Within DFT (r2SCAN), Ac2InCrS6 [P21/c] is found to have an Ac 5f orbital occupancy per atom of 0.5, a centre of gravity of the occupied Ac 5f states with respect to the top of the valence band of -3.11 eV, a S 3p orbital occupancy per atom of 4.7 and a centre of gravity of the occupied S 3p states with respect to the top of the valence band of -1.92 eV.
Within r²SCAN + spin-orbit coupling, Co4TaTi3 [R-3m] is found to have a MAE per unit volume of 0.49 MJ/m³, an E_MAE of 0.083 meV per magnetic atom, a magnetic anisotropy field HK of 2.5 T, a magnetic hardness parameter of 1.60, a theoretical (BH)_max of 48 kJ/m³ and a spin magnetization of 0.49 T.
ordered InP0.5As0.5 [P3m1] ((0001) biaxial strain, ε∥ = +2.4%, ε⊥ = 0) was studied in hybrid DFT (HSE06), where its theoretical Eg (direct) equals 0.377 eV.
Within r²SCAN+U, PuBiLi2O6 [R-3] is found to have a maximum sphere-projected spin moment of 1.32 Bohr magnetons.
Within MACE-MPA-0+D3(BJ) (machine-learned potential), Sc3AsS2Se4 [Cm] (+1.5% [010] uniaxial strain) is found to have a lowest zone-center optical phonon frequency (negative if imaginary) of 67.41 cm⁻¹.
Lu2WO6 [P212121] was studied in DFT (r2SCAN), where its elastic constant C44 equals 70.9 GPa, its elastic constant C55 equals 68.5 GPa and its elastic constant C66 equals 75.5 GPa.
Within DFT (r2SCAN), BiPbPd2 [Cm] is found to have an average net Bader charge per Pd atom of -0.42 e, an average net Bader charge per Pb atom of 0.45 e and an average net Bader charge per Bi atom of 0.39 e.
Within DFT-PBEsol, MgZn3Hg2Te2Se4 [Cm] (remark: doubtful: the gap is so narrow that the bands may be inverted) is found to have a me* of 0.05 mₑ.
Within r²SCAN with HSE06 band edges, an As dopant on a Si site (AsSi) in Si2ON2 (disilicon dinitride oxide) [Cmc21] (remark: further charges may be stable) is found to have a ZPL (h⁺ capture at q = -1) of 3.53 eV, a relaxation energy for hole capture in charge state -1 of 1.28 eV, a mean phonon energy Eph for capture of a hole by the -1 charge state of 72 meV, a Huang–Rhys factor (lower bound) for hole capture in the -1 charge state of 17.8, a classical hole capture barrier from the configuration coordinate diagram (initial charge -1) of 0.99 eV and a free-to-bound emission peak (radiative hole capture, initial q = -1) of 2.25 eV.
a rubidium selenide (110)/aluminum arsenide (110) heterostructure was studied in r²SCAN+rVV10 with HSE06 band edges, where its VBM of the film relative to the substrate equals -1.11 eV and its CBM of the film relative to the substrate equals -0.46 eV.
Pb5Sn3Ru [Amm2] was studied in r²SCAN+SOC, where its electronic density of states near the Fermi level (within about 0.4 eV) equals 0.545 states/eV per atom.
Within DFT (r2SCAN), BaBr2·2H2O [C2/c] is found to have a constant-volume specific heat capacity at 298 K of 0.442 J/(g K).
Within hybrid DFT (HSE06), RbAsP2O8 [P-3] is found to have a theoretical band gap of 5.48 eV.
Within r²SCAN+U, RuCoNaCl6 [C2] is found to have a theoretical band gap of 0.60 eV.
Ni2CaTeO6 [R3] (T/K = 300) was studied in r²SCAN+U, where its frequency at 50% cumulative lattice thermal conductivity equals 66 cm⁻¹ and its frequency at 90% cumulative lattice thermal conductivity equals 143 cm⁻¹.
Within DFT (r2SCAN), Cd3PrP3 [P63/mmc] (remark: 4f levels left out) is found to have a ΔE_hull of 0.0 meV per atom and a ρ of 5.61 g cm⁻³.
Within hybrid DFT (HSE06), AlB2-type Zn2Sc is found to have an E_form of -0.38 eV/atom.
Within DFT (r2SCAN), Mo6W5V [Immm] is found to have an E_form of -0.05 eV/atom.
ordered CaIn0.8Al0.2 [P4/mmm] was studied in DFT (r2SCAN), where its nearest-neighbour bond length d(Ca–Al) equals 3.25 Å and its nearest-neighbour bond length d(Ca–In) equals 3.30 Å.
Holes in LBO (LiB3O5) [Pna21] was studied in HSE06 + spin-orbit coupling, where its largest ratio of power factor to scattering time at 300 K equals 7.7 ×10¹⁰ W/(m K² s), its largest ratio of power factor to scattering time at 600 K equals 12 ×10¹⁰ W/(m K² s) and its largest ratio of power factor to scattering time at 900 K equals 13 ×10¹⁰ W/(m K² s).
The (100) facet of half-Heusler BiNiY (top layer YBi, then Ni) was studied in DFT (r2SCAN), where its E_vac − EF equals 3.03 eV.
Mn2F7 [C2/c] was studied in hybrid DFT (HSE06), where its theoretical smallest direct band-gap energy Eg,dir equals 0.57 eV.
Within r²SCAN+rVV10 with HSE06 band edges, a F dopant on a Se site (FSe) in wurtzite magnesium selenide [P63mc] (growth conditions giving the lowest defect formation energy) is found to have a formation energy with the Fermi level at midgap of 1.08 eV.
AuLaOSe [P4bm] was studied in DFT (r2SCAN), where its average volume per atom equals 20.1 Å^3/atom.